Calculated properties

With r2SCAN+DMFT at 600 K with a fixed double counting, we obtain for La3Ni4 (space group Cmcm) a magnetic ions' share of the states at the poorer edge of the gap by DMFT, taken as 0 if there is no gap or a wide band sets it of 0.00 %.
Calculations on MnIr5 (space group P2/m, No. 10) with r2SCAN+DMFT at 600 K with a fixed double counting yield a magnetic ions' share of the states at the poorer edge of the gap by DMFT, taken as 0 if there is no gap or a wide band sets it of 0.00 % and a mean lasting moment of the Mn atoms by DMFT of 2.25 μB.
Calculations on Sc2GaVN2 (space group P63/mmc, No. 194) (double counting: fixed, bands: r2scan, kelvin: 600) with r2SCAN+DMFT at 600 K with a fixed double counting yield a magnetic ions' share of the states at the poorer edge of the gap by DMFT, taken as 0 if there is no gap or a wide band sets it of 0.00 %.
Calculations on V2PdAu2 (space group Immm, No. 71) (double counting: fixed, bands: pbesol, kelvin: 600) with PBEsol+DMFT at 600 K with a fixed double counting yield a magnetic ions' share of the states at the poorer edge of the gap by DMFT, taken as 0 if there is no gap or a wide band sets it of 0.00 %.
Calculations on Fe6CoGe (space group R-3m, No. 166) with r2SCAN+DMFT at 600 K with a fixed double counting yield a magnetic ions' share of the states at the poorer edge of the gap by DMFT, taken as 0 if there is no gap or a wide band sets it of 0.00 % and a mean lasting moment of the Fe atoms by DMFT of 1.73 μB.
Calculations on Co3Al2Ge2 (space group Immm, No. 71) with PBEsol+DMFT at 600 K with a fixed double counting yield a magnetic ions' share of the states at the poorer edge of the gap by DMFT, taken as 0 if there is no gap or a wide band sets it of 0.00 % and a mean lasting moment of the Co atoms by DMFT of 0.17 μB.
With r2SCAN+DMFT at 300 K with a fixed double counting, we obtain for FeCoB (space group Fmmm, No. 69) (double counting: fixed, bands: r2scan, kelvin: 300) a magnetic ions' share of the states at the poorer edge of the gap by DMFT, taken as 0 if there is no gap or a wide band sets it of 0.00 %.
Calculations on Sr3YCu8O16 (space group P-4) (double counting: following, bands: pbesol, kelvin: 600) with PBEsol+DMFT at 600 K yield a magnetic ions' share of the states at the poorer edge of the gap by DMFT, taken as 0 if there is no gap or a wide band sets it of 0.00 %.
Calculations on Ni2Pd3 (space group C2/c, No. 15) (u: 6.8, double counting: fixed, bands: pbesol, kelvin: 600) with PBEsol+DMFT at 600 K with U = 6.8 eV and a fixed double counting yield a magnetic ions' share of the states at the poorer edge of the gap by DMFT, taken as 0 if there is no gap or a wide band sets it of 0.00 %.
Calculations on FePd2Se2 (space group Ibam, No. 72) (j: 0.7, double counting: fixed, bands: pbesol, kelvin: 600) with PBEsol+DMFT at 600 K with J = 0.7 eV and a fixed double counting yield a magnetic ions' share of the states at the poorer edge of the gap by DMFT, taken as 0 if there is no gap or a wide band sets it of 0.00 %.
With r2SCAN+DMFT at 600 K with a fixed double counting, we obtain for Mn3Al10 (space group P63/mmc) (double counting: fixed, bands: r2scan, kelvin: 600) a magnetic ions' share of the states at the poorer edge of the gap by DMFT, taken as 0 if there is no gap or a wide band sets it of 0.00 %.
With PBEsol+DMFT at 600 K with a fixed double counting, we obtain for CsCl-type iron rhodium (double counting: fixed, bands: pbesol, kelvin: 600) a magnetic ions' share of the states at the poorer edge of the gap by DMFT, taken as 0 if there is no gap or a wide band sets it of 0.00 % and a mean lasting moment of the Fe atoms by DMFT of 2.81 μB.